When Ca2CuNiSi4 (space group Imm2) is calculated with DFT-r2SCAN, the unit-cell volume (32 atoms) is 567.7 Å³ and the volume per atom is 17.74 Å³.

When trigonal AlBSb$_{2}$ (space group No. 156) is calculated with r²SCAN+rVV10, the unit cell volume (12 atoms) is 282.1 Å³ and the volume per atom is 23.51 Å³.

When monoclinic Y$_{4}$CoRu (space group No. 15) is calculated with DFT-r2SCAN, the unit cell volume (Z = 4) is 592.1 Å³.

When tetragonal CdGa$_{2}$SnAs$_{4}$ (space group No. 121) is calculated with HSE06+D3, the unit cell volume is 391.7 Å³ and the number of formula units Z is 2.

We ran DFT-PBEsol on cubic Mg$_{2}$PdZn (space group No. 225) and found that its volume of the conventional unit cell (Z = 4) is 258.7 Å³.

When trigonal HfWC (space group No. 156) is calculated with DFT-r2SCAN, the volume of the conventional unit cell is 41.98 Å³, the number of formula units Z is 1 and the volume per atom is 13.99 Å³.

We ran PET-OMat-S (machine-learned potential) on monoclinic GaN$_{4}$ (space group No. 12) and found that its unit cell volume (Z = 2) is 98.44 Å³.

We ran PET-OMat-S (machine-learned potential) on monoclinic Mg$_{5}$NiO$_{6}$ (space group No. 12) and found that its cell volume is 229.9 Å³, its number of atoms in the cell is 24 and its volume per atom is 9.578 Å³.

When monoclinic AgCu$_{5}$Sn$_{2}$ (space group No. 6) is calculated with PET-MAD-S 1.6 (machine-learned potential), the unit-cell volume (8 atoms) is 119.0 Å³.

We ran r²SCAN+rVV10 on monoclinic Rb$_{2}$CrF$_{6}$ (space group No. 12) and found that its unit cell volume is 271.3 Å³ and its number of atoms in the cell is 18.

When cubic YNiAu$_{4}$ (space group No. 216) is calculated with DFT-HSE06, the unit-cell volume is 453.3 Å³, the number of atoms in the cell is 24 and the volume per atom is 18.89 Å³.

We ran BEEF-vdW on MgPbSnTe3 (space group P3m1) and found that its unit cell volume is 195.7 Å³ and its number of formula units Z is 1.